Simulation summary

compound  space group  system  theory  remark  result
epsilon-Cu3Sn  Pmmn  dilute Ir solute  r2SCAN  it replaces Cu; with a chemical potential of 0.0 eV for the replaced atom  solution enthalpy referenced to the pure solute element -0.11 eV
Pbcn MgNb₂O₆(100)/C2/c Ta₂O₅(100) heterojunction  -  -  r²SCAN+rVV10 with HSE06 band edges  -  barrier height for holes going from MgNb₂O₆ to Ta₂O₅ 0.56 eV; barrier height for electrons going from Ta₂O₅ to MgNb₂O₆ 1.05 eV